crystal & space group & theory & result \\
\hline
Fe$_6$CuSn$_4$ & R-3m & PET-OMat-S (machine-learned potential) & unit cell volume (hexagonal axes, Z = 3) 522.1 Å³; volume per atom 15.82 Å³ \\
Nb$_3$Ru$_2$Mo$_2$ & R-3m & SG4 & conventional cell volume (hexagonal axes) 327.3 Å³; number of formula units Z 3 \\
Rb$_2$KCaF$_5$ & P4/mmm & DFT-r2SCAN & unit cell volume (Z = 1) 182.0 Å³ \\
NdRuSi$_3$ & I4mm & DFT-r2SCAN & unit cell volume 176.3 Å³; number of formula units Z 2 \\
orthorhombic lanthanum vanadium trioxide & - & SevenNet-0 (machine-learned potential) & volume of the conventional unit cell 253.6 Å³; number of formula units Z 4 \\
Cu2Ga & Pnma & DFT-r2SCAN & unit cell volume (12 atoms) 149.5 Å³ \\
strontium orthogermanate & I4/mmm & rigid-ion Morse (force field) & cell volume V (Z = 2) 184.0 Å³; volume per atom 13.14 Å³ \\
InGaAlSb$_3$ & P3m1 & DFT-PBEsol & unit-cell volume (Z = 1) 184.5 Å³ \\
ThAu2Si2 & I4/mmm & DFT-r2SCAN & volume of the unit cell (10 atoms) 191.6 Å³; volume per atom 19.16 Å³ \\
CdSnSe$_2$Te & R3m & rVV10 & unit-cell volume (hexagonal axes, Z = 3) 415.1 Å³ \\
SrAuGa & Imm2 & DFT-r2SCAN & cell volume (12 atoms) 286.6 Å³; volume per atom 23.88 Å³ \\
ScSbSeTe$_2$ & R3m & PBE+D3(BJ) & volume of the unit cell (hexagonal axes) 416.1 Å³; number of formula units Z 3; volume per atom 27.74 Å³ \\
Mn$_4$NI$_5$ & P31m & r2SCAN+U+rVV10 & unit cell volume (10 atoms) 304.8 Å³; volume per atom 30.48 Å³ \\
Fr$_3$Mn$_2$Cl$_8$ & C2/m & r2SCAN+U+rVV10 & cell volume (Z = 2) 866.8 Å³ \\
cubic Laves phase CaAl$_2$ & - & DFT-PBEsol & cell volume V (Z = 8) 501.2 Å³ \\
WMoC$_2$ & Pmm2 & DFT-PBEsol & unit cell volume 41.00 Å³; number of formula units Z 1; volume per atom 10.25 Å³ \\